{"formula": "ZrMnGe", "sg": "P4/nmm", "xc": "r2SCAN", "average QTAIM atomic volume of Zr [Å3]": 15.9, "average QTAIM atomic volume of Mn [Å3]": 13.5, "average QTAIM atomic volume of Ge [Å3]": 23.0}
{"formula": "La4IrGa12", "sg": "Im-3m", "case": "193Ir Mössbauer spectrum", "xc": "r2SCAN", "isomeric shift of iridium referred to Ir metal [mm/s]": -0.69, "Mössbauer quadrupole splitting of iridium [mm/s]": 0.00}
{"formula": "Co2TaSi2", "sg": "I4/mmm", "case": "-2.4% equibiaxial strain in (100)", "xc": "PET-OMat-S (machine-learned potential)", "energy relative to the unstrained structure [meV atom⁻¹]": 15.79, "average of the two in-plane principal stresses (tension taken as positive) [GPa]": -8.284}
{"formula": "Ba2ZnBi2", "sg": "Ibam", "case": "Zn on Bi's site", "xc": "r²SCAN+rVV10 with HSE06 band edges", "trap level E_t − E_v (0/+1) [eV]": 0.26, "trap depth E_c − E_t (0/+1) [eV]": 0.29, "trap level E_t − E_v (-1/0) [eV]": 0.40, "trap depth E_c − E_t (-1/0) [eV]": 0.15}
{"formula": "Fr(H2SeO3)(HSeO3)", "sg": "P1", "xc": "r2SCAN", "average QTAIM atomic volume of Fr [Å3]": 40.3, "average QTAIM atomic volume of H [Å3]": 1.4, "average QTAIM atomic volume of Se [Å3]": 15.9, "average QTAIM atomic volume of O [Å3]": 17.1}
{"formula": "TaAu2Zn", "sg": "P4/mmm", "xc": "r2SCAN", "volume [Å3/atom]": 16.5}
{"formula": "Ca2Pd6P", "sg": "C2/m", "xc": "r2SCAN", "optical absorption per unit volume of a small spherical particle in water between 400 and 700 nm [μm²/μm³]": 20, "optical absorption per unit volume of a small spherical particle in water between 700 and 1350 nm [μm²/μm³]": 6.7}
{"formula": "CuHg2AlTeS3", "sg": "P1", "xc": "r2SCAN", "calculated electronic band gap [eV]": 0.50}